Simulation summary

MS2 gives alpha-Al2O3 [R-3c] a conventional cell volume (hexagonal axes, Z = 6) of 254.4 Å³ and a volume per atom of 8.478 Å³.